{"compound": "SrO2", "space_group": "Cmcm", "system": "+2.25% uniaxial strain along [001]", "method": "r²SCAN+D3(BJ)", "lowest optical phonon at the zone centre (negative if imaginary) [cm⁻¹]": 82.74, "mean electronic relative permittivity": 2.683, "long-wavelength refractive index (mean over directions)": 1.638}
{"compound": "Bi4Te3Se3", "space_group": "R3m, no. 160", "system": "temperature: 600, bands: hse06, doping: 19", "method": "Boltzmann transport with scattering in proportion to the density of states (r²SCAN's bands fitted to HSE06's, with spin-orbit coupling)", "Seebeck coefficient with 10¹⁹ electrons per cm³ at 600 K, with scattering in proportion to the density of states [μV/K]": -182, "Seebeck coefficient with 10¹⁹ holes per cm³ at 600 K, with scattering in proportion to the density of states [μV/K]": 138}